Formula, Space group, Case, Functional, Remark, Result, experimental value
YGaN2, "P3m1, no. 156", -, PET-OMat-S (machine-learned potential), -, softest optical mode frequency at q = 0 (negative if unstable) 114.9 1/cm, -
CuAgBr2, "P-4m2, no. 115", -, PET-MAD-S 1.6+D3(BJ) (machine-learned potential), doubtful: the cell and its end members may not have kept one structure, "energy of mixing ΔE_mix (reference states: AgBr and CuBr, both in space group F-43m) 3.229 meV atom⁻¹", -
beta-diiron trioxide, -, -, r2SCAN+U, -, calculated density 5.07 g cm⁻³, "Fe2O3 (haematite (α), R-3c): density 5.3 g/cm³"
CuReO4, C2/c, -, r2SCAN meta-GGA, -, E_f -1.41 eV atom⁻¹, -
Na4ClF3, "Pm-3m, no. 221", -, DFT-LDA, doubtful: it includes the strain energy of another functional's geometry, "energy of mixing ΔE_mix (reference states: NaCl and NaF, both in space group Fm-3m) 137.7 meV atom⁻¹", -
WC-type tantalum(IV) carbide, -, -, r2SCAN meta-GGA, -, calculated density 13.86 g cm⁻³; cohesive energy (E_coh) 8.05 eV atom⁻¹; density of states at the Fermi energy 0.379 per eV per atom, "TaC (NaCl type, Fm-3m): cohesive energy 8.46 eV per atom; TaC (fcc, Fm-3m): density 14.48 g/cm³"
Tc5ZnGa3Si6, "C2, no. 5", -, HSE06 hybrid DFT, -, theoretical direct band gap 1.17 eV, -
La2SeS2, "Pnma, no. 62", start: r²SCAN, G0W0@r2SCAN, -, "smallest vertical quasi-particle gap at the G₀W₀ level with an r²SCAN reference 1.85 eV; Eg,dir − Eg (G0W0 on r2SCAN) 0.00 eV", -